formula & symmetry & method & result \\
\hline
monoclinic Ba$_2$Cu$_2$HfS$_5$ & C2/m & DFT-PBEsol & unit cell volume 424.7 Å³; number of atoms in the cell 20; volume per atom 21.24 Å³ \\
monoclinic BaHfAs$_2$ & C2/m & DFT-PBEsol & unit cell volume (Z = 2) 204.4 Å³; volume per atom 25.55 Å³ \\
orthorhombic Cd$_2$NiGaO$_5$ & Ima2 & PBE+U & unit cell volume 439.9 Å³; number of atoms in the cell 36; volume per atom 12.22 Å³ \\
rhombohedral CuZnSe$_2$ & R3m & DFT-PBEsol & cell volume V (hexagonal axes) 252.5 Å³; number of atoms in the cell 12 \\